Calculated properties

MgZrN2 [R-3m], electrons; HSE06 + spin-orbit coupling; Seebeck coefficient at 900 K and a carrier concentration of 1e+18 cm⁻³ -634 μV K⁻¹; Seebeck coefficient at 900 K and a carrier concentration of 1e+19 cm⁻³ -436 μV K⁻¹; Seebeck coefficient at 900 K and a carrier concentration of 1e+20 cm⁻³ -243 μV K⁻¹; Seebeck coefficient at 900 K and a carrier concentration of 1e+21 cm⁻³ -88 μV K⁻¹
Sn₂Zn₃CuPt [No. 194]; r2SCAN; density of states at the Fermi level 0.25 per eV per atom
Zn₄CuPd [No. 12]; r2SCAN; C11 166 GPa; C12 126 GPa; C13 91.1 GPa; C22 134 GPa; C23 127 GPa; C33 170 GPa
NaInW2O8 [P2/c]; r2SCAN shifted to the HSE06 gap; index of refraction for b-polarized light (589 nm) 2.09; RI at 589 nm (31° from the c axis) 2.13; index of refraction at 32° to the a-axis for a wavelength of 589 nm 2.15
CaSc2Au4Zn [R-3m]; r2SCAN; shear modulus G 14.4 GPa; E 39.9 GPa; Poisson ratio (ν) 0.39; theoretical density 10.3 g/cm³; incompressibility K 51.5 GPa; universal elastic anisotropy index 13
Ru₅Zr₄Ca [No. 123]; r2SCAN; optical reflectivity R at 450 nm 47 %; optical reflectivity R at 550 nm 43 %; optical reflectivity R at 633 nm 50 %; optical reflectivity R at 650 nm 52 %
rutile germania [No. 136], H–N defect pair (Hᵢ–N_O); HSE06 (remark: N_O–H_i(+6) can rearrange into a lower defect; N_O–H_i(+6) may not be converged; N_O–H_i(+4) may not be converged; the host may rearrange around N_O–H_i(+6)); trap level Et − Ev (6+/4+) 0.10 eV; trap depth Ec − Et (6+/4+) 3.64 eV
Al₃ScN₄ [No. 8], missing N atom (VN), site at 0.3 0 0.29, multiplicity 2, Wyckoff letter a; r2SCAN with HSE06 band edges (remark: further charges may be stable); trap level Et − Ev (0/-) 4.38 eV; trap depth Ec − Et (0/-) 0.64 eV; trap level Et − Ev (-/2-) 4.97 eV; trap depth Ec − Et (-/2-) 0.06 eV
Ba3SrIn4N4 [I4mm]; PBEsol; mean atomic volume 22.4 Å^3/atom
OsFeRbO₆ [No. 149]; r2SCAN+U; electron density-of-states effective mass 1.7 m_0; effective conduction band density of states (300 K) 5.4e+19 per cm³; energy of the next same-spin conduction band above the lowest conduction band 0.27 eV; mh* 7.5 m_0; density of states effective mass of holes 12 m_0; effective density of states in the valence band at room temperature 1.1e+21 per cm³
MgRb₂Po₂ [No. 72]; r2SCAN+rVV10; Vzz(Rb) -1.64 ×10²¹ V/m²; asymmetry parameter η of the Rb EFG tensor 0.33; modulus of the rubidium nuclear quadrupole coupling e²Qq/h 5.28 MHz; maximum rubidium nuclear quadrupole resonance (NQR) frequency 2.69 MHz; Vzz(Mg) -0.28 ×10²¹ V/m²; asymmetry parameter η of the Mg EFG tensor 0.38
InNaK₂Sb₂ [No. 64]; r2SCAN+rVV10; ΔE_hull 0.0 meV per atom; cohesive energy per atom 2.49 eV atom⁻¹; theoretical density 3.82 g/cm³; formation energy with SOC -0.621 eV atom⁻¹; vs experiment: InNaK2Sb2 (phase not stated): density = 3.784 g/cm³ (calculated from X-ray cell)
Cu₂CsBr₂Cl [No. 63]; r2SCAN+rVV10; mean Bader atomic volume of cesium 37.0 Å^3; mean Bader atomic volume of copper 13.9 Å^3; mean Bader atomic volume of bromine 35.4 Å^3; mean Bader atomic volume of chlorine 25.4 Å^3
RuY₂P [No. 38]; PBEsol; bulk modulus K 104 GPa
Ru₂HfSc [No. 123]; r2SCAN; C11 347 GPa; C12 102 GPa; C13 97.2 GPa; C33 334 GPa; C44 69.2 GPa; C66 72.4 GPa
rubidium metaborate [No. 167]; HSE06; ΔHf -2.34 eV atom⁻¹; vs experiment: formation enthalpy = -232 kcal/mol, or -2.515 eV/atom (298 K)